Computed values

r2SCAN predicts that TaFeP(001) (space group Pnma, #62) (outermost layer Fe, subsurface P) has a mean of the two principal surface stresses (tension positive) of 2.8 N/m. r2SCAN+rVV10 shifted to the HSE06 gap gives C$_{14}$H$_{18}$N$_{12}$O$_8$Zn (space group P$\bar{1}$, #2) a refractive index in the long-wavelength limit of 1.71, an electronic dielectric constant of 2.91, an index of refraction at 589 nm of 1.74, a static electronic birefringence of 0.376, a birefringence at 589 nm of 0.423 and a V-number of 26. AM05 predicts that Al$_8$C$_3$N$_4$ (space group R$\bar{3}$m, #166) has a DOS near E$_F$ (about ±0.4 eV) of 0.093 states/eV per atom. r2SCAN+rVV10 predicts that K2Hg3Te2 (space group C2/m) has an energy spacing of the two uppermost valence bands of 0.16 eV. r2SCAN+rVV10 predicts that GeSb$_2$Te$_4$ (0001) covered by cubic ZrO$_2$ (111) has a work of separation (WoS) of 0.359 J m-2, a minimum interfacial distance of 2.96 Å and a dipole potential step across the interface of 0.209 eV. r2SCAN with HSE06 band edges gives the Sn/AlSb (001) interface (remark: this method failed a lab check: a barrier's change between two contacts on one III–V crystal; this method failed a lab check: a barrier's change between two nitrides or other such compounds on Si or Ge) an E$_c$ − E$_F$ at the interface of 0.26 eV and an E$_F$ − E$_v$ at the interface of 1.31 eV. r2SCAN gives a substitutional As impurity at the Ge site (9-fold site) in NiCo$_2$Ge$_2$ (space group Pmma, #51) (1-in-12 replacement) a unit-cell edge length a of 4.919 Å, a lattice parameter b of 3.779 Å, a c-axis length of 6.588 Å, an average nearest-neighbor distance at the 9-coordinate dopant site of 2.470 Å and a lattice volume change on a per-atom basis of 0.090 %. r2SCAN predicts that Ag$_3$GaAl$_6$ (space group P$\bar{3}$m1, #164) has a density of states at the Fermi level of 0.31 per eV per atom. r2SCAN gives Ca$_6$Si$_5$N$_2$ (space group Pmmn, #59) an intensity reflection coefficient at 450 nm of 34 %, an intensity reflection coefficient at 550 nm of 35 %, an intensity reflection coefficient at 633 nm of 33 % and an intensity reflection coefficient at 650 nm of 33 %. HSE06+SOC predicts that HgAs$_2$ (space group P$\bar{3}$m1, #164) has a thermoelectric power of the undoped crystal at 300 K of -71 μV K⁻¹, a thermoelectric power of the undoped crystal at 600 K of -70 μV K⁻¹ and a thermoelectric power of the undoped crystal at 900 K of -76 μV K⁻¹. PBE0 predicts that the Y–vacancy complex (Y$_\text{La}$–V$_\text{O}$) in hexagonal lanthanum(III) oxide (space group P$\bar{3}$m1, #164) has a pairing energy (positive means attraction) for Y$_\text{La}^{0}$ + V$_\text{O}^{2+}$ -> (Y$_\text{La}$–V$_\text{O}$)$^{2+}$ of 0.39 eV, a pairing energy (positive means attraction) for Y$_\text{La}^{0}$ + V$_\text{O}^{+}$ -> (Y$_\text{La}$–V$_\text{O}$)$^{+}$ of 0.13 eV, a pairing energy (positive means attraction) for Y$_\text{La}^{0}$ + V$_\text{O}^{0}$ -> (Y$_\text{La}$–V$_\text{O}$)$^{0}$ of 0.12 eV and a pairing energy (positive means attraction) for Y$_\text{La}^{0}$ + V$_\text{O}^{2-}$ -> (Y$_\text{La}$–V$_\text{O}$)$^{2-}$ of 0.05 eV. r2SCAN+SOC predicts that Ca$_2$MgSbN (space group P4/mmm, #123) (remark: The undoped crystal's own electrons and holes change the coefficient by 10 μV/K or more up to 10¹⁹ per cm³ at 300 K, up to 10¹⁹ at 600 K and up to 10²⁰ at 900 K, and the second set's often at heavier doping and lower temperature too. Those values hang on the gap, and on giving electrons and holes the same relaxation time. r2SCAN usually makes a gap too narrow. HSE06 gives these bands a gap of 0.05 eV) has a thermoelectric power of the undoped crystal at 300 K of 40 μV K⁻¹, a thermoelectric power of the undoped crystal at 600 K of 30 μV K⁻¹ and a thermoelectric power of the undoped crystal at 900 K of 21 μV K⁻¹.